DFT results

α-FeSi₂ / SCAN / density of states within about 0.4 eV of the Fermi level: 0.361 states/eV per atom
Ti₃NbC₂N₂ [Cmmm], neutral missing Ti atom (next to 2 C and 4 N), supercell size: 32 atoms / DFT-PBEsol / density of states within about 0.4 eV of the Fermi level: 0.293 states/eV per atom
NbVC [I-42d] / DFT-r2SCAN / density of states within about 0.4 eV of the Fermi level: 0.641 states/eV per atom
Sn₃Ge₅ [Pmm2], Bi on the Sn site (site 1 of 3), 1-in-12 replacement / HISS / density of states within about 0.4 eV of the Fermi level: 0.156 states/eV per atom
Mg₃Au₂Ag₂ [C2/m] / MS-PBEl / density of states within about 0.4 eV of the Fermi level: 0.266 states/eV per atom
Ta₃AlC₂ MAX phase, Mo on the Ta site (3-fold site), 1-in-24 replacement / DFT-r2SCAN / density of states within about 0.4 eV of the Fermi level: 0.199 states/eV per atom
Ti₂C [I4₁/amd], Ru on the Ti site, 1-in-16 replacement / DFT-PBEsol / density of states within about 0.4 eV of the Fermi level: 0.672 states/eV per atom
L12 Ni3Ge [Pm-3m] / PBEsol+SOC / density of states within about 0.4 eV of the Fermi level: 0.694 states/eV per atom
Lu₁₀CuAu [I4/mmm], +2.4% [001] uniaxial strain, lateral dimensions fixed / DFT-HSE06 / density of states within about 0.4 eV of the Fermi level: 0.987 states/eV per atom / energy relative to the unstrained cell: 3.721 meV/atom / uniaxial stress, positive in tension: 1.587 GPa
RuNi6Cu [P4/mmm], neutral Ru vacancy, 32-atom cell / DFT-PBEsol / density of states within about 0.4 eV of the Fermi level: 1.529 states/eV per atom / spin polarisation near the Fermi level: -19.54 % / net spin moment of the cell: 8.53 μB / largest spin moment on one atom: 0.412 μB
cubic Laves phase Mg₂Th, neutral B at an interstitial site, supercell size: 24 atoms / HSEsol / density of states within about 0.4 eV of the Fermi level: 0.726 states/eV per atom
Sn5Se6 [R-3m] / r2SCAN+rVV10 / density of states within about 0.4 eV of the Fermi level: 0.408 states/eV per atom
ScMn₄Al₈ [C2/m] / DFT-HSE06 / density of states within about 0.4 eV of the Fermi level: 0.320 states/eV per atom
PuAl₃ [R3̄m], uniaxial strain ∥ [112̄0]: +3.6% / DFT (LDA) (remark: not the ground state) / density of states within about 0.4 eV of the Fermi level: 1.728 states/eV per atom / spin polarisation near the Fermi level: 72.13 % / largest spin moment on one atom: 4.776 μB
TaCo6Al [P-6m2], neutral Ta-on-Co antisite (site 1 of 2), 24-atom cell / r2SCAN+rVV10 / density of states within about 0.4 eV of the Fermi level: 0.907 states/eV per atom / spin polarisation near the Fermi level: -49.03 % / net spin moment of the cell: 16.88 μB / largest spin moment on one atom: 1.395 μB
Ba₃Fe₂InO₉ [P3̄m1], Al on the Fe site, 1-in-4 replacement / HISS / density of states within about 0.4 eV of the Fermi level: 0.152 states/eV per atom / spin polarisation near the Fermi level: 17.34 % / net spin moment of the cell: 9.001 μB / largest spin moment on one atom: 3.241 μB
InGaAl4N2As4 [Cm] / DFT-PBEsol (remark: doubtful: it relaxed to a cell whose proportions differ from the given one's by over 8%) / density of states within about 0.4 eV of the Fermi level: 0.091 states/eV per atom / energy of mixing from InAl2NAs2 and GaAl2NAs2 in the P3m1 structure: -5.227 meV/atom
Ga₃AlN₃P [P3m1] / DFT-r2SCAN / density of states within about 0.4 eV of the Fermi level: 0.043 states/eV per atom
Al₄Zr₂C₅ [R3̄m] / optB86b-vdW / density of states within about 0.4 eV of the Fermi level: 0.170 states/eV per atom
Ag3Cd2BiO6 [C2/m] / DFT-r2SCAN / density of states within about 0.4 eV of the Fermi level: 0.192 states/eV per atom / shear modulus (Hill average): 21.32 GPa / Young's modulus (Hill average): 59.85 GPa / Poisson's ratio (Hill average): 0.403 / longitudinal speed of sound in a polycrystal: 4.182 km/s / transverse speed of sound in a polycrystal: 1.684 km/s
ε-HfH₂ / DFT-HSE06 / density of states within about 0.4 eV of the Fermi level: 0.150 states/eV per atom
NbCuNi₆ [Cmmm] / PBEsol+SOC / density of states within about 0.4 eV of the Fermi level: 1.224 states/eV per atom
MoPt₆Ni₅ [Cmmm], Cu on the Pt site (next to 2 Mo, 6 Ni and 4 Pt), 1-in-18 replacement / DFT-PBEsol / density of states within about 0.4 eV of the Fermi level: 1.199 states/eV per atom / spin polarisation near the Fermi level: -19.11 % / largest spin moment on one atom: 0.456 μB
Ti₂GaC MAX phase [P6₃/mmc] / mBEEF / density of states within about 0.4 eV of the Fermi level: 0.364 states/eV per atom
HfGe₃S₂Se₆ [Pm] / DFT (LDA) / density of states within about 0.4 eV of the Fermi level: 0.311 states/eV per atom
InSb [Cmcm], under biaxial strain of +1.2% in the (010) plane / r2SCAN-L / density of states within about 0.4 eV of the Fermi level: 0.416 states/eV per atom / energy relative to the unstrained cell: 0.926 meV/atom / mean in-plane stress, positive in tension: 0.783 GPa
HfZr₁₂Zn₃ [P4/mmm], neutral C at an interstitial site, supercell size: 32 atoms / r2SCAN+D3(BJ)-ATM / density of states within about 0.4 eV of the Fermi level: 0.918 states/eV per atom
Cu₁₀AlIn [P6̄2m] / DFT (LDA) / density of states within about 0.4 eV of the Fermi level: 0.285 states/eV per atom
L12 NbRu₃, Al on the Nb site, 1-in-8 replacement / DFT-PBEsol / density of states within about 0.4 eV of the Fermi level: 1.120 states/eV per atom
Ca₂Pt₄ZnSn₃ [C222], In on the Sn site (4-fold site), 1-in-9 replacement / DFT-PBEsol / density of states within about 0.4 eV of the Fermi level: 0.493 states/eV per atom
Ti₂IrPdCu₂Al₂ [P4̄m2], Li on the Pd site, 1-in-4 replacement / DFT-r2SCAN / density of states within about 0.4 eV of the Fermi level: 0.515 states/eV per atom
MoWFe₂Pt₄ [P4/mmm], m/n superlattice, m = 1, n = 1 / DFT (LDA) / density of states within about 0.4 eV of the Fermi level: 0.749 states/eV per atom / spin polarisation near the Fermi level: -25.49 % / shear modulus (Hill average): 149.2 GPa / Young's modulus (Hill average): 380.6 GPa / elastic constant C11: 560.2 GPa / elastic constant C12: 97.44 GPa